First-principles data

Compound, Space group, Case, Theory, Result
HfOS, P213, -, r2SCAN meta-GGA, cV(298 K) 0.273 kJ/(kg K)
CuOSY, "P4/nmm, #129", -, LDA+U, electron band mass 0.35 m_0
CuNi8Zr3, "R3m, #160", -, r2SCAN meta-GGA, bulk resistivity times mean free path along the axis where the product is largest 34.5 ×10⁻¹⁶ Ω m²
AsSc, "P6_3/mmc, #194", (11-20) facet, r2SCAN meta-GGA, WF 3.96 eV
Mn3Rb2S4, "Ibam, #72", at T = 300 K, r2SCAN+rVV10, grain-interior phonon thermal conductivity parallel to a at 100 nm grain size 1.8 W m-1 K-1; lattice thermal conductivity along the b axis within a single 100 nm grain 1.5 W m-1 K-1; c-axis lattice thermal conductivity of a single 100 nm grain 1.1 W m-1 K-1
AlNTi2, "R-3m, #166", -, GGA-PBEsol, V/N 13.0 A^3/atom
film of rhombohedral BaSiF6(10-10) on monoclinic TaON(100), -, -, r2SCAN+rVV10 with HSE06 band edges, valence band offset of BaSiF6 with respect to TaON -3.49 eV; conduction band offset of BaSiF6 with respect to TaON 3.75 eV
chalcopyrite AgInS2, I-42d, S on In's site, r2SCAN with HSE06 band edges, (+1/0) defect level above the top of the valence band 0.53 eV; (+1/0) defect level below the bottom of the conduction band 0.94 eV; (0/-1) defect level above the top of the valence band 0.91 eV; (0/-1) defect level below the bottom of the conduction band 0.56 eV